Calculated properties

r²SCAN predicts that MgHg6Se5Te2 in R3m (-1.6% biaxial strain in the (0001) plane) (remark: without LO-TO splitting) has a top zone-centre optical mode of 311 1/cm.
HSE06 + spin-orbit coupling gives electron transport in CdZn3S4 in P-43m a Seebeck coefficient α for a doping density of 1e+18/cm³ at 600 K of -375 uV/K, a Seebeck coefficient α for a doping density of 1e+19/cm³ at 600 K of -188 uV/K and a Seebeck coefficient α for a doping density of 1e+20/cm³ at 600 K of -59 uV/K.
r2SCAN+rVV10 predicts that NH4In(HPO3)2 in P63mc has an E_above_hull of 12 meV atom⁻¹, a cohesive energy per atom of 4.28 eV atom⁻¹ and a mass density of 2.90 g cm⁻³.
PET-MAD-S 1.6 (machine-learned potential) gives Cs2Li3I5 in C2/m (pressurized to 2 GPa) a V/N of 34.5 Å³ per atom.
r2SCAN+rVV10 predicts that Cs3CaPb2Cl9 in P-3m1 has a Bader volume averaged over Cs sites of 42.3 Å^3, a Bader volume averaged over Ca sites of 12.6 Å^3, a Bader volume averaged over Pb sites of 22.6 Å^3 and a Bader volume averaged over Cl sites of 35.8 Å^3.
r²SCAN gives ZrFe4Al in F-43m a N_4d(EF) of Zr in states/(eV·Zr atom) of 0.57, a N_3d(EF) of Fe in states/(eV·Fe atom) of 0.70 and a N_3p(EF) of Al in states/(eV·Al atom) of 0.29.
r²SCAN predicts that TaCuSi in Pnma has an interband ε2 at 3 eV of 16 and an interband ε2 at 5 eV of 11.
r²SCAN gives non-crystalline zirconium hafnium aluminum tantalum oxide (Hf/(Zr+Hf+Al+Ta) = 0.24, Al/(Zr+Hf+Al+Ta) = 0.18, Ta/(Zr+Hf+Al+Ta) = 0.16) (remark: a learned potential made the glass) a DC dielectric constant of 18.836.
G0W0+BSE predicts that bcc Ar has a ground-state direct-exciton binding energy of 2.550 eV, a photon energy of the first optically allowed exciton resonance of 10.97 eV and a n(589 nm) with excitonic effects of 1.307. Experimentally, Ar (solid, Fm-3m) has an exciton binding energy of 2.1 eV (Frenkel exciton, gap minus lowest exciton energy) and a refractive index of 1.29 (at 488 nm, 60 K).
r2SCAN+D4 predicts that FrLi3Al8Sb4Te8 in I-4m2 has a bulk modulus of 37 GPa.
r2SCAN + spin-orbit coupling predicts that electron transport in In2Se2S in C2/m has a peak τ-scaled power factor σS²/τ at 300 K of 7.4 ×10¹⁰ W/(m K² s), a peak τ-scaled power factor σS²/τ at 600 K of 20 ×10¹⁰ W/(m K² s) and a peak τ-scaled power factor σS²/τ at 900 K of 36 ×10¹⁰ W/(m K² s).
r2SCAN+rVV10 gives Na3Pb2PaTe6 in C2/m an E_above_hull of 0.0 meV atom⁻¹, a cohesive energy per atom of 3.55 eV atom⁻¹, a mass density of 6.27 g cm⁻³ and a formation energy per atom including spin-orbit coupling of -0.899 eV atom⁻¹.
r2SCAN+rVV10 with HSE06 band edges predicts that tetragonal ZnF2(110) with a rhombohedral CaCN2(01-12) overlayer has a valence band lineup (CaCN2 measured from ZnF2) of 4.20 eV and a conduction band lineup (CaCN2 measured from ZnF2) of 2.90 eV.
r2SCAN+rVV10 predicts that Ba3Bi2Sb4 in C2/m has a ρλ along the worst axis of 190 ×10⁻¹⁶ Ω m².
r²SCAN predicts that Bi2WO6 in Cmc21 has an n-type DOS effective mass of 4.1 mₑ, a conduction band effective density of states Nc at 300 K of 2.1e+20 per cm³, an energy separation between the two lowest conduction bands of 0.81 eV, an effective mass of a hole (m*h) of 2.9 mₑ, a hole DOS effective mass of 6.7 mₑ and an effective density of states at the valence band edge at 300 K of 4.4e+20 per cm³.
r²SCAN predicts that interstitial C in FeCo10B3 in Fm-3m has a C–host binding energy for a single guest atom of -1.17 eV, a volume change on inserting one C atom of 2.8 Å^3 and a change in total magnetic moment of the cell on adding one C atom of -3.47 Bohr magnetons.
r2SCAN+rVV10 gives MnSbSe2Br in Pnma a √⟨u²⟩ per Cartesian component for Mn at 0 K of 0.053 Å, a √⟨u²⟩ per Cartesian component for Sb at 0 K of 0.043 Å, a √⟨u²⟩ per Cartesian component for Se at 0 K of 0.044 Å and a √⟨u²⟩ per Cartesian component for Br at 0 K of 0.050 Å.
r²SCAN gives Sr4SnO6 in R-3c (T/K = 600) a κph of 2.0 W m-1 K-1, a phonon thermal conductivity of the isotopically pure crystal of 2.0 W m-1 K-1, a lattice thermal conductivity at a grain size of 100 nm of 1.8 W m-1 K-1, a phonon thermal diffusivity of 0.78 mm²/s, a volumetric heat capacity at constant volume of 2.56 MJ/(m³ K) and a mode-heat-capacity-weighted average anharmonic linewidth as a percentage of frequency of 5.5.
r²SCAN predicts that the (112) surface of Sr2La2Cr3SbO12 in C2/m has an E_surf of 1.48 J/m^2.
HSE06 predicts that SrPb5Br12 in C2/m has a calculated SOC-corrected band gap of 2.84 eV.
r2SCAN+rVV10 gives RbMg2Cl5 in Cmcm a Bader volume averaged over Rb sites of 25.1 Å^3, a Bader volume averaged over Mg sites of 5.7 Å^3 and a Bader volume averaged over Cl sites of 30.9 Å^3.
r2SCAN+rVV10 predicts that Rb3La2SmTe6 in C2/m has an energy separation between the two highest valence bands of 0.00 eV.
r²SCAN gives Sr2PdSn8 in P4/mmm (remark: metallic, and in good metals electrons carry most of the heat) a ratio of bulk modulus to shear modulus of 2.18, a longitudinal elastic wave velocity (vl) of 3.47 km s⁻¹, a transverse sound velocity of 1.85 km s⁻¹, an average elastic wave velocity vm of 2.07 km s⁻¹, a Debye temp. of 206 K and a minimal lattice thermal conductivity (k_min) of 0.44 W m-1 K-1.
r2SCAN+rVV10 gives Sr4La2Sb3O2 in I4/mmm a N_4d(EF) of Sr in states/(eV·Sr atom) of 0.20, a N_5d(EF) of La in states/(eV·La atom) of 1.25, a N_4f(EF) of La in states/(eV·La atom) of 0.14, a N_5s(EF) of Sb in states/(eV·Sb atom) of 0.002, a N_5p(EF) of Sb in states/(eV·Sb atom) of 0.052 and a N_2p(EF) of O in states/(eV·O atom) of 0.051.